Calculated properties

compound & symmetry & method & result \\
\hline
GaAl7O12 & R-3 & DFT (r2SCAN) & depth of the self-trapped electron's level 2.49 eV; electron self-trapping energy 0.56 eV \\
orthorhombic AlY3O6 & Cmc2_1 & DFT (r2SCAN) & depth of the self-trapped electron's level 2.00 eV; electron self-trapping energy 0.61 eV; depth of the level of an electron self-trapped on Y 2.00 eV \\
CaNb2O6 & Pbcn & DFT (r2SCAN) & depth of the self-trapped electron's level 1.49 eV; electron self-trapping energy 0.59 eV; self-trapping energy of an electron on a metal or metalloid 0.59 eV \\